NaLaTa₂O₇ in I4̄m2
functional: r²SCAN
remark: without LO-TO splitting
highest Γ-point phonon frequency: 931 cm⁻¹